First-principles data

LiPuZrSe4 (Imma) was studied in hybrid DFT (HSE06), where its calculated min. direct gap equals 0.98 eV.
Within DFT (r2SCAN), ScZr3 (Pmmn) is found to have a Sc–Zr nearest-neighbor distance of 3.17 angstrom and a Zr–Zr nearest-neighbor distance of 3.17 angstrom.
Fe2HfGe (Fm-3m) was studied in DFT (r2SCAN), where its G equals 123 GPa, its Young's modulus E equals 291 GPa, its Poisson's ratio (μ) equals 0.19, its crystallographic density Dx equals 11.5 g/cm^3, its B equals 154 GPa and its universal anisotropy factor AU equals 0.00.
Ta6Si5 (Ibam) was studied in DFT (r2SCAN), where its net magnetic moment μ equals 0.0 μ_B/atom.
inverse spinel Co2TiO4 (Imma) was studied in r2SCAN+U and HSE06, where its highest LO frequency of the IR-active modes equals 736 cm^-1.
Within AM05, FePt2Zn (Pmmm) (++− spin pattern) is found to have a calculated bandgap of 0.0 eV.
The (11-2) surface of BaSrSiSe4 (P21/m) was studied in r2SCAN+rVV10, where its surface energy σ equals 0.5 J m-2.
Within DFT (LDA), Cs2GaScO4 (P2/m) (remark: doubtful: it includes the strain energy of another functional's geometry) is found to have a formation energy of -2.3 eV atom⁻¹.